Computed values

BaPtBi2 (space group Cmcm)
functional: r2SCAN+rVV10
DOS at EF with SOC: 0.36 per eV per atom